Ba1 In4 Sn2 in P4_2/mnm, no. 136 / r2SCAN meta-GGA / width of the hyperbolic frequency range 0.00 eV / mean interband ε″ (800–2500 nm) 69
Al1 Mg4 Sr2 Zn3 in P-4m2, no. 115 / r2SCAN meta-GGA / width of the hyperbolic frequency range 0.00 eV / mean interband ε″ (800–2500 nm) 30
Ag5InSn2 in I4/mmm / r2SCAN meta-GGA / width of the hyperbolic frequency range 0.00 eV / mean interband ε″ (800–2500 nm) 44
Pt1 S4 Y5 in I4/mmm, no. 139 / r2SCAN meta-GGA / width of the hyperbolic frequency range 0.00 eV / mean interband ε″ (800–2500 nm) 24
Pd7InBi2Te2 in I4/mmm / r2SCAN meta-GGA / width of the hyperbolic frequency range 0.00 eV / mean interband ε″ (800–2500 nm) 47
Hf1 Mo3 Nb2 in P4/mmm, no. 123 / r2SCAN meta-GGA / width of the hyperbolic frequency range 0.00 eV / mean interband ε″ (800–2500 nm) 42
Al4 Ca3 Mg2 in C2/m, no. 12 / r2SCAN meta-GGA / width of the hyperbolic frequency range 0.00 eV / mean interband ε″ (800–2500 nm) 31
In1 Ni5 Zn4 in P4/mmm, no. 123 / r2SCAN meta-GGA / width of the hyperbolic frequency range 0.00 eV / mean interband ε″ (800–2500 nm) 24
Rh2 Y3 Zn9 in Immm, no. 71 / r2SCAN meta-GGA / width of the hyperbolic frequency range 0.00 eV / mean interband ε″ (800–2500 nm) 48
Rh1 Ti1 Zn1 in P-3m1, no. 164 / r2SCAN meta-GGA / width of the hyperbolic frequency range 0.00 eV / mean interband ε″ (800–2500 nm) 39
Ag3 Cu1 Sn4 Sr2 in P-4m2, no. 115 / r2SCAN meta-GGA / width of the hyperbolic frequency range 0.00 eV / mean interband ε″ (800–2500 nm) 24
Pd1 Yb1 Zn1 in Pnma, no. 62 / r2SCAN meta-GGA / width of the hyperbolic frequency range 0.00 eV / mean interband ε″ (800–2500 nm) 50
Ag4Ga5Al in P2/m / r2SCAN meta-GGA / width of the hyperbolic frequency range 0.00 eV / mean interband ε″ (800–2500 nm) 55
Cu4 La3 Zn4 in Immm, no. 71 / r2SCAN meta-GGA / width of the hyperbolic frequency range 0.00 eV / mean interband ε″ (800–2500 nm) 52
Ba3 Mg1 Zn1 in Cmcm, no. 63 / r2SCAN meta-GGA / width of the hyperbolic frequency range 0.00 eV / mean interband ε″ (800–2500 nm) 26
Mg5IrAu in P4/mmm / r2SCAN meta-GGA / width of the hyperbolic frequency range 0.00 eV / mean interband ε″ (800–2500 nm) 32
Cu1 Ir3 La2 Sn4 in P-4m2, no. 115 / r2SCAN meta-GGA / width of the hyperbolic frequency range 0.00 eV / mean interband ε″ (800–2500 nm) 39
P2 Pt1 Rb3 in C2/c, no. 15 / r²SCAN+rVV10 / width of the hyperbolic frequency range 0.70 eV / mean interband ε″ (800–2500 nm) 1.1
Am1 Li1 Se2 in R-3m, no. 166 / r2SCAN meta-GGA / width of the hyperbolic frequency range 0.00 eV / mean interband ε″ (800–2500 nm) 3.5
Ga4 Mg1 Pd1 in Cmcm, no. 63 / r2SCAN meta-GGA / width of the hyperbolic frequency range 0.00 eV / mean interband ε″ (800–2500 nm) 63
Cu1 La1 Mg11 in C2/m, no. 12 / r2SCAN meta-GGA / width of the hyperbolic frequency range 0.00 eV / mean interband ε″ (800–2500 nm) 60
Ag4 Zr1 in I4/m, no. 87 / r2SCAN meta-GGA / width of the hyperbolic frequency range 0.00 eV / mean interband ε″ (800–2500 nm) 32
Pd6 Y1 Zr1 in P4/mmm, no. 123 / r2SCAN meta-GGA / width of the hyperbolic frequency range 0.00 eV / mean interband ε″ (800–2500 nm) 3.9
Ba1 P1 Sn1 in P4/nmm, no. 129 / r²SCAN+rVV10 / width of the hyperbolic frequency range 0.57 eV / mean interband ε″ (800–2500 nm) 4.8
La1 Sc1 Zn1 in P4/nmm, no. 129 / r2SCAN meta-GGA / width of the hyperbolic frequency range 0.00 eV / mean interband ε″ (800–2500 nm) 36
Ga9 In2 Sr3 in Immm, no. 71 / r2SCAN meta-GGA / width of the hyperbolic frequency range 0.00 eV / mean interband ε″ (800–2500 nm) 41
Ag5 Al5 Zn2 in C2/m, no. 12 / r2SCAN meta-GGA / width of the hyperbolic frequency range 0.00 eV / mean interband ε″ (800–2500 nm) 79
Ba1 Cu1 Ga4 Pt2 in R-3m, no. 166 / r2SCAN meta-GGA / width of the hyperbolic frequency range 0.00 eV / mean interband ε″ (800–2500 nm) 27
Au4 Mg5 Pd1 in P4/mmm, no. 123 / r2SCAN meta-GGA / width of the hyperbolic frequency range 0.00 eV / mean interband ε″ (800–2500 nm) 30
Ca3 Ga9 In2 in Immm, no. 71 / r2SCAN meta-GGA / width of the hyperbolic frequency range 0.00 eV / mean interband ε″ (800–2500 nm) 39
Cu2 Y3 in Cmmm, no. 65 / r2SCAN meta-GGA / width of the hyperbolic frequency range 0.00 eV / mean interband ε″ (800–2500 nm) 40
Ca2 Pd3 Si4 Zn1 in P-4m2, no. 115 / r2SCAN meta-GGA / width of the hyperbolic frequency range 0.00 eV / mean interband ε″ (800–2500 nm) 32